[PBEsol] Tb2Ni3Be3 (Amm2): calculated density = 7.69 g/cm³, electronic density of states at the Fermi level N(EF) = 0.61 per eV per atom